DFT results

## WBaN3 in C2
HSE06 results
calculated least direct gap: 2.25 eV
calculated band gap with spin-orbit coupling: 1.62 eV
calculated least direct gap with spin-orbit coupling: 2.26 eV

## CuDyEuS3 in Pnma
HSE06 results
remark: 4f levels left out
calculated least direct gap: 1.51 eV

## CoNaRb2F6 in Immm
HSE06 results
calculated least direct gap: 4.09 eV

## CsAgI2 in I4/mcm
r2SCAN+rVV10 results
calculated least direct gap: 3.16 eV
calculated band gap with spin-orbit coupling: 2.89 eV

## ScHgRbF6 in P312
HSE06 results
calculated least direct gap: 5.41 eV
calculated band gap with spin-orbit coupling: 5.26 eV
calculated least direct gap with spin-orbit coupling: 5.28 eV

## Sc4Ba3O9 in R-3m
HSE06 results
calculated least direct gap: 5.25 eV
calculated band gap with spin-orbit coupling: 4.95 eV

## Ag3CuMg4Sb4 in Cc
HSE06 results
calculated least direct gap: 0.68 eV

## Cs2Te2 in Pbam
HSE06 results
calculated least direct gap: 1.89 eV
calculated band gap with spin-orbit coupling: 1.72 eV

## ZrPb2O5 in P21/c
r2SCAN+rVV10 results
calculated least direct gap: 1.33 eV

## InZn2RbCl6 in C2/c
r2SCAN+rVV10 results
calculated least direct gap: 4.07 eV

## TaO2(OH) in P1
HSE06 results
calculated least direct gap: 4.38 eV
calculated band gap with spin-orbit coupling: 4.22 eV
calculated least direct gap with spin-orbit coupling: 4.37 eV
measured: TaO2(OH) (phase not stated): optical gap 4.7 eV (powder, described as N-doped, UV-vis diffuse reflectance)

## CdBF4Br in C2/m
HSE06 results
calculated least direct gap: 4.70 eV
calculated band gap with spin-orbit coupling: 4.62 eV

## HgCs2IBr3 in P21/m
HSE06 results
calculated least direct gap: 3.35 eV
calculated band gap with spin-orbit coupling: 3.13 eV
calculated least direct gap with spin-orbit coupling: 3.13 eV

## MnTl3Na3Cl8 in R-3m
HSE06 results
calculated least direct gap: 4.00 eV
calculated band gap with spin-orbit coupling: 3.63 eV

## TaCl2F2 in Immm
HSE06 results
calculated least direct gap: 3.26 eV
calculated band gap with spin-orbit coupling: 3.05 eV
calculated least direct gap with spin-orbit coupling: 3.22 eV

## IrHfBiO6 in P-31c
HSE06 results
calculated least direct gap: 0.75 eV

## Sr2YFe2AlO7 in Ima2
HSE06 results
calculated least direct gap: 2.47 eV

## BaCaTe2 in Pmmn
HSE06 results
calculated least direct gap: 2.21 eV
calculated band gap with spin-orbit coupling: 1.92 eV
calculated least direct gap with spin-orbit coupling: 1.92 eV

## CsK2PuF6 in R3
r2SCAN results
calculated least direct gap: 1.32 eV
calculated band gap with spin-orbit coupling: 1.10 eV

## NpMgTl2Se4 in P2/m
r2SCAN+rVV10 results
calculated least direct gap: 1.00 eV
calculated band gap with spin-orbit coupling: 0.72 eV

## InCsPo2 in I4/mcm
HSE06 results
calculated least direct gap: 1.78 eV
calculated band gap with spin-orbit coupling: 0.73 eV
calculated least direct gap with spin-orbit coupling: 1.00 eV

## C16H48Si8 in P-1
r2SCAN+rVV10 results
calculated least direct gap: 3.78 eV

## Cr3FrSe3 in P63/m
r2SCAN results
calculated least direct gap: 0.88 eV
calculated band gap with spin-orbit coupling: 0.87 eV

## ordered Sn0.75Ge0.25S2 in P-3m1
HSE06+D3 results
calculated least direct gap: 2.15 eV
density: 4.51 g/cm³
energy above competing phases: 41 meV/atom